First-principles data

We ran PBEsol on La₃Ru₇ in Pnma and found that its formation energy per atom is -0.01 eV per atom.
When ScPd8Ga2 in C2/m is calculated with r2SCAN, the formation energy per atom is -0.61 eV per atom.
We ran r2SCAN on GeSb₂S₄ in I-4m2 and found that its formation energy per atom is -0.16 eV per atom.
When UPd₂Ga in Pnma is calculated with r2SCAN, the formation energy per atom is -0.62 eV per atom.
When Ga₃Al₂As₂Sb₃ in I-4m2 is calculated with PBEsol+D3(BJ) (remark: doubtful: it includes the strain energy of another functional's geometry), the formation energy per atom is -0.14 eV per atom.
When Mn₃Ni in P4/mmm is calculated with r2SCAN, the formation energy per atom is -0.14 eV per atom.
When LaFe2Co11 in P4/mbm is calculated with r2SCAN, the formation energy per atom is -0.03 eV per atom.
We ran r2SCAN on Ra₂EuNbO₆ in Fm-3m and found that its formation energy per atom is -3.13 eV per atom.
We ran r2SCAN on Li2PbCdF8 in Cmmm and found that its formation energy per atom is -2.53 eV per atom.
When Zr₂₁S₈ in I4/m is calculated with r2SCAN, the formation energy per atom is -1.02 eV per atom.
We ran RPA@r²SCAN on MgTiZnGa in Pmmm and found that its formation energy per atom is -0.28 eV per atom.
We ran revTPSS on In₅C₃As in P6₃mc (remark: doubtful: it includes the strain energy of another functional's geometry) and found that its formation energy per atom is 0.76 eV per atom.